Calculated properties

HfNiRhCu (Pmmm)
functional: r²SCAN
abs(C_Q) for Cu: 15.6 MHz
max. NQR freq. (Cu): 8.76 MHz

amorphous Ge7Se68S25
functional: r²SCAN with HSE06's shift
remark: a learned potential made the glass
refractive index at 1550 nm: 2.440

amorphous Se₅₀Te₃₀Ge₂₀
functional: r²SCAN+rVV10
remark: a learned potential made the glass
mass density (ρ): 4.65 g/cm³

CaCu3CoGe2TaO12 (P-1)
functional: HSE
remark: the magnetic order is undecided
maximum local magnetic moment: 0.74 Bohr magnetons
volume magnetization μ_0M: 0.06 T
energy by which FM order is favored over the best competing order: 0.0 meV per magnetic atom

LaCoInGaBi (Pmmm, No. 47), periodic 1/1 multilayer
functional: HSEsol
calculated band gap E_g: 0.00 eV

orthorhombic LaFeO₃(100) covered by cubic PaIr₃(110)
functional: r²SCAN+rVV10
remark: this method failed a lab check: work of separation
separation work: 2.81 J/m2

Na₃Y₂InO₆ (C2/m, No. 12)
functional: r²SCAN
Y 4d orbital occupancy per atom: 1.2
occupied Y 4d band center relative to the valence band maximum: -1.80 eV
In 5s orbital occupancy per atom: 0.6
occupied In 5s band center relative to the valence band maximum: -4.97 eV
In 5p orbital occupancy per atom: 0.7
occupied In 5p band center relative to the valence band maximum: -2.35 eV

CsNbO₃ (P4mm, No. 99)
functional: SevenNet-l3i5 (machine-learned potential)
formation energy per atom: -2.39 eV atom⁻¹

ScNbNi₆ (Pmm2, No. 25)
functional: r²SCAN
Sc 3d orbital occupancy per atom: 2.1
E_F-referenced center of mass of the occupied Sc 3d partial DOS: -2.50 eV
Nb 4d orbital occupancy per atom: 4.4
E_F-referenced center of mass of the occupied Nb 4d partial DOS: -3.08 eV
Ni 3d orbital occupancy per atom: 8.8
E_F-referenced center of mass of the occupied Ni 3d partial DOS: -2.00 eV

TaPd₅Ag₂ (I4/mmm, No. 139)
functional: r²SCAN
volume-normalized absorption cross section of a small nanosphere in water (400–700 nm): 9.9 μm²/μm³
volume-normalized absorption cross section of a small nanosphere in water (700–1350 nm): 3.3 μm²/μm³

Sr6Al2Sn (Immm)
functional: r²SCAN
d_NN(Al–Al): 2.60 Å
first-neighbor distance r(Sr–Al): 3.33 Å
first-neighbor distance r(Sr–Sn): 3.53 Å

TlErCr₂O₈ (P3̄m1, No. 164)
functional: r²SCAN
remark: 4f levels left out
energy above the convex hull: 0.0 meV per atom
calculated density: 4.71 g/cm³
E_form (SOC): -2.216 eV atom⁻¹

C20H28Br2N8 (P-1)
functional: r²SCAN+rVV10
energy above the convex hull: 238 meV per atom
E_coh per atom: 4.55 eV atom⁻¹
calculated density: 1.69 g/cm³

Au₇Sn₂Ge₂ (C2/m, No. 12)
functional: r²SCAN
unscreened free-carrier plasma energy ħω_p: 5.09 eV
minimum unscreened plasma energy over polarizations: 3.99 eV
first (lowest) plasmon energy: 11.42 eV
plasmonic quality factor −ε_1/ε_2 at 633 nm: 0.87
total solar absorptance of an opaque surface: 25 %
luminous transmittance T_lum for a 10 nm thin film: 19 %

BaSr₂ZnSi₂O₈ (P3̄m1, No. 164), biaxially strained by -1.5% in the (112̄0) plane
functional: LDA
calculated band gap E_g: 4.56 eV

Ag₂Ga₂Se₃S (C2, No. 5), point defect Ga_Ag, growth conditions most conducive to defect formation
functional: r²SCAN with HSE06 band edges
remark: further charges may be stable
formation energy for E_F in the middle of the band gap: 0.86 eV